At the revTPSS level, SrPbFeNbO6 in F-43m (remark: not the ground state; doubtful: the cell and its end members may not have kept one structure) shows a formation energy referenced to the Fm-3m phases of Sr2FeNbO6 and Pb2FeNbO6 of -1.185 meV per atom.